Calculations on Zr5TiAl3 (P6_3/mcm, hexagonal) with r2SCAN yield an electrons per atom (filled shells, Zr 4d) of 3.2, a band centre from the Fermi level (filled shells, Zr 4d) of -1.44 eV, an electrons per atom (filled shells, Ti 3d) of 2.8, a band centre from the Fermi level (filled shells, Ti 3d) of -1.22 eV, an electrons per atom (filled shells, Al 3p) of 2.4 and a band centre from the Fermi level (filled shells, Al 3p) of -2.00 eV.
With r2SCAN, we obtain for Na6PtGe2 (R-3m, rhombohedral) an interband ε2 (3 eV) of 8.8 and an interband ε2 (5 eV) of 4.2.
With r2SCAN, we obtain for Sc3Pd2PtGa3 (P-62m) a states at Fermi level with spin-orbit coupling of 0.74 per eV per atom.
With r2SCAN, we obtain for CaMg5Se6 (C2/m, monoclinic) an elastic constant (C44) of 41.4 GPa, an elastic constant (C55) of 43.0 GPa, an elastic constant (C66) of 41.6 GPa, an elastic constant (C15) of -0.1 GPa, an elastic constant (C25) of -0.6 GPa and an elastic constant (C35) of -0.5 GPa.
With r2SCAN, we obtain for NbNiP (Pnma, orthorhombic) a field gradient Vzz (Nb) of 3.31 ×10²¹ V/m², a field gradient's asymmetry (Nb) of 0.38, a quadrupole coupling size (Nb) of 25.6 MHz, a highest NQR line (Nb) of 4.22 MHz, a field gradient Vzz (Ni) of 1.66 ×10²¹ V/m² and a field gradient's asymmetry (Ni) of 0.28.
Calculations on a (112)-oriented surface of CuAu-ordered GaAlAs2 with r2SCAN yield a surface ionization energy of 5.40 eV.
Calculations on Sc3Au2Zn2Ge2 (Cm) with PBEsol yield a calculated band gap of 0.00 eV.
Calculations on NaGaGeTe3 (Cmcm, orthorhombic) with r2SCAN+rVV10 yield a states at Fermi level with spin-orbit coupling of 0.03 per eV per atom.
With r2SCAN+rVV10, we obtain for MgZnSe2 (P-4m2, tetragonal) a bulk modulus of 58 GPa.
With r2SCAN+rVV10 with HSE06 band edges, we obtain for a vacant tungsten site (VW) in W3MoSe8 (P-6m2, hexagonal) (Wyckoff site 1a, x = 0, y = 0, z = 0) (remark: further charges may be stable) a transition level above valence band (+1/0) of 0.11 eV, a transition level below conduction band (+1/0) of 1.32 eV, a transition level above valence band (0/-1) of 0.54 eV, a transition level below conduction band (0/-1) of 0.89 eV, a transition level above valence band (-1/-2) of 0.75 eV and a transition level below conduction band (-1/-2) of 0.68 eV.
Calculations on Zr5NbFe4 (P4/mmm, tetragonal) with r2SCAN yield a bulk modulus of 121 GPa.
Calculations on WSSe on MoS2 with r2SCAN+rVV10 yield a binding energy of 17.95 meV/Å², a spacing of 3.501 Å and an interface dipole of -0.077 eV.
With r2SCAN+rVV10 with HSE06 band edges, we obtain for arsenic replacing sulfur (AsS) in Nb2S9 (P-1, triclinic) (Wyckoff position 2i (0.01, 0.58, 0.79), at the chemical potential limit that most favours the defect) a formation energy with Fermi level in mid gap of 0.35 eV.
Calculations on rhombohedral Sb2TeSe2(0001) deposited on orthorhombic Cd2GeAs4(100) with r2SCAN+rVV10 yield a work of separation of 0.365 J/m², a shortest distance across of 3.19 Å and an interface dipole of -0.327 eV.
With r2SCAN+U, we obtain for CoSb2O6 (P-31m) a rms displacement along one axis at 298 K (Co) of 0.076 Å, a rms displacement along one axis at 298 K (Sb) of 0.059 Å and a rms displacement along one axis at 298 K (O) of 0.074 Å.
Calculations on Li4Ti9O20 (I4_1/a, tetragonal) with r2SCAN+DMFT at 600 K yield a share of one kind of magnetic ion in the states at the poorer edge of the gap by DMFT of 0.00 %.
Calculations on NiAuGe2 (P-3m1) with r2SCAN yield a wavelength (dip in reflectance) of 410 nm and a reflectance (dip in reflectance) of 50 %.
With r2SCAN, we obtain for TaCo2B4 (Immm, orthorhombic) a highest phonon frequency of 830 cm-1, a mean phonon frequency of 446 cm-1, a Debye temperature of the mean phonon frequency of 856 K, a widest phonon gap of 66 cm-1, a zero point energy of 83.0 meV/atom and an isochoric specific heat at 298 K of 0.347 J/(g K).
With HSE06, we obtain for YSeF (yttrium fluoroselenide) (R-3m, rhombohedral) a calculated least direct gap of 3.46 eV, a calculated band gap with spin-orbit coupling of 2.42 eV and a calculated least direct gap with spin-orbit coupling of 3.39 eV.
Calculations on Mo2Mn (I4/mmm, tetragonal) with r2SCAN (remark: not the ground state) yield a density of states within about 0.2 eV of the Fermi level of 1.048 states/eV per atom, a mean Fermi velocity of 3.308 10⁵ m/s, a spin polarisation near the Fermi level of 41.67 % and a largest spin moment on one atom of 3.149 μB.
With r2SCAN, we obtain for Rh2Al9 (P21/c) a highest phonon frequency of 448 cm-1, a mean phonon frequency of 232 cm-1, a Debye temperature of the mean phonon frequency of 446 K, a widest phonon gap of 18 cm-1, a zero point energy of 43.2 meV/atom and an isochoric specific heat at 298 K of 0.545 J/(g K).
Calculations on Y(CN2)F (Cmcm, orthorhombic) with r2SCAN yield a rms displacement along one axis at 298 K (Y) of 0.073 Å, a rms displacement along one axis at 298 K (C) of 0.077 Å, a rms displacement along one axis at 298 K (N) of 0.085 Å and a rms displacement along one axis at 298 K (F) of 0.090 Å.
With r2SCAN, we obtain for La3Au3Al (C2/m, monoclinic) a field gradient Vzz (Al) of 1.82 ×10²¹ V/m², a field gradient's asymmetry (Al) of 0.13, a quadrupole coupling size (Al) of 6.44 MHz and a highest NQR line (Al) of 1.93 MHz.
Calculations on Ca6AuSb2 (P-62m, hexagonal) with r2SCAN+rVV10 yield a unscreened plasma energy of free electrons of 1.66 eV, a least unscreened plasma energy over polarisations of 0.49 eV, a lowest plasmon of 11.78 eV, an interband onset of 0.31 eV, a plasmonic quality −ε1/ε2 at 633 nm of 0.08 and a sunlight absorbed by an opaque piece of 57 %.
With MACE-MPA-0 (machine-learned potential), we obtain for MnFe2Co (I4/mmm) a lowest optical phonon at the zone centre (negative if imaginary) of 124.1 cm⁻¹.
With r2SCAN+U, we obtain for MgV4O10 (P-1, triclinic) an isochoric specific heat at 298 K of 0.689 J/(g K).
With rVV10, we obtain for CoAsO4 (C2/m, monoclinic) (+2.4% biaxial (100) strain at constant perpendicular cell length) (remark: without LO-TO splitting) a highest zone-center phonon of 598 cm-1.
Calculations on MgZn3(CO3)4 (R-3) (at 600 K) with r2SCAN yield a frequency below which heat is carried in 100 nm grains (50%) of 93 cm-1 and a frequency below which heat is carried in 100 nm grains (90%) of 305 cm-1.
With PBEsol, we obtain for CsRbNa2Cd2O4 (C2) (+2.4% biaxial strain in the (001) plane) a hole mass (harmonic mean over directions) of 1.187 m_e, an energy relative to the unstrained cell of 4.556 meV/atom and a mean in-plane stress, positive in tension of 1.709 GPa.
With r2SCAN, we obtain for a Cr3Si/F-terminated diamond(111) Schottky junction an interface energy of -2.66 J/m².
With r2SCAN, we obtain for RbPtO2 (Cmcm, orthorhombic) a shear modulus of 13.9 GPa, a Young's modulus of 36.6 GPa, a Poisson ratio of 0.32, a density of 5.93 g/cm³, a hydrostatic bulk modulus of 19.5 GPa and a universal anisotropy index of 8.9.
With r2SCAN, we obtain for Sc2Pt12Ge7 (P-6) a mean Bader charge (Sc) of 1.72 e, a mean Bader charge (Pt) of -0.65 e and a mean Bader charge (Ge) of 0.62 e.